* Ga₃InP₃As [P3m1, trigonal]: LDA cell volume 173.8 Å³, number of formula units Z 1, volume per atom 21.72 Å³
* ZnAgPd₁₄ [Amm2, orthorhombic]: r²SCAN conventional cell volume (32 atoms) 479.7 Å³
* BaSF [C2/m]: GGA-PBEsol volume of the unit cell (Z = 4) 263.3 Å³, volume per atom 21.94 Å³
* FeTlO₃ [R3̄c, rhombohedral]: r²SCAN (remark: doubtful) volume of the unit cell (hexagonal axes) 349.7 Å³, number of formula units Z 6
* Ac₃YK₄O₈ [R3̄m, rhombohedral]: r²SCAN conventional cell volume (hexagonal axes) 916.8 Å³, number of formula units Z 3, volume per atom 19.10 Å³
* FeCo4Ga5 [P4/mmm]: r²SCAN unit cell volume 119.0 Å³, number of formula units Z 1
* BiSc₄Se₃ [Fmmm, orthorhombic]: SevenNet-0 (machine-learned potential) unit cell volume (32 atoms) 730.8 Å³
* Sr₂LiIO₆ [Fm3̄m, cubic]: GGA-PBE unit cell volume 512.0 Å³, number of atoms in the cell 40
* CoRh2S4 [Fd-3m]: GGA-PBEsol unit cell volume 861.7 Å³, number of formula units Z 8
* KAmSiS4 [P21]: r2SCAN+rVV10 unit cell volume 348.2 Å³, number of formula units Z 2
* NbTaP₂ [Imm2, orthorhombic]: LDA volume of the unit cell 122.6 Å³, number of formula units Z 2
* ZnBaCO₃F₂ [P6₃/m, hexagonal]: r²SCAN conventional cell volume 200.1 Å³, number of formula units Z 2
* Mg3PdCu [Cmcm]: PET-OMat-S (machine-learned potential) conventional cell volume 343.1 Å³, number of formula units Z 4, volume per atom 17.15 Å³
* MoCaO₃ [Pnma, orthorhombic]: r²SCAN volume of the unit cell (Z = 4) 236.8 Å³, volume per atom 11.84 Å³
* melilite-type CuBa₂Ge₂O₇: r²SCAN cell volume V 392.8 Å³, number of atoms in the cell 24
* Sn₁₆HfCa₁₅O₄₈ [R3, rhombohedral]: B3LYP unit cell volume (hexagonal axes) 3290 Å³, number of atoms in the cell 240
* Ga₂Li₂SeTe₃ [C2, monoclinic]: LDA unit-cell volume 426.7 Å³, number of formula units Z 2
* PrNiAs [P63/mmc]: GGA-PBE conventional cell volume (Z = 4) 242.2 Å³, volume per atom 20.18 Å³
* GaSc₃O [Pmmm, orthorhombic]: r²SCAN cell volume (5 atoms) 83.95 Å³, volume per atom 16.79 Å³
* Ta₃V [P4/mmm, tetragonal]: vdW-DF3-opt2 conventional cell volume 67.23 Å³, number of atoms in the cell 4
* NiIrRu₄ [P3m1, trigonal]: GGA-PBEsol volume of the conventional unit cell (Z = 1) 78.34 Å³
* PtTi2O6 [P21/c]: r²SCAN unit-cell volume (Z = 2) 187.7 Å³
* Li₂MgSiS₄ [I4̄2m, tetragonal]: HSE volume of the conventional unit cell 318.6 Å³, number of atoms in the cell 16
* ZnCdSe₂ [P3m1, trigonal]: GGA-PBEsol unit cell volume 101.0 Å³, number of atoms in the cell 4, volume per atom 25.24 Å³
* chromium monocarbide [Fm3̄m, cubic]: r²SCAN (remark: doubtful) unit cell volume 71.37 Å³, number of atoms in the cell 8, volume per atom 8.921 Å³
* Cr₂MoTaC₂ [Pm, monoclinic]: GGA-PBEsol unit cell volume 67.60 Å³, number of atoms in the cell 6, volume per atom 11.27 Å³
* SnCaF₆ [Fm3̄m, cubic]: GGA-PBEsol volume of the conventional unit cell 600.2 Å³, number of atoms in the cell 32
* Rh₃La₂As [R3̄m, rhombohedral]: r²SCAN unit-cell volume (hexagonal axes, Z = 3) 339.8 Å³
* Sn₅Na₂Br₁₂ [C2/m, monoclinic]: r2SCAN+rVV10 unit cell volume 1275 Å³, number of atoms in the cell 38, volume per atom 33.55 Å³
* K3Mn2H2Cl5 [Immm]: r2SCANh unit cell volume (Z = 2) 523.9 Å³, volume per atom 21.83 Å³
* V₂TiSiC₄ [P3m1, trigonal]: mBEEF cell volume V 92.18 Å³, number of atoms in the cell 8
* AsSnPS₆ [R3, rhombohedral]: GGA-PBEsol volume of the conventional unit cell (hexagonal axes) 534.7 Å³, number of formula units Z 3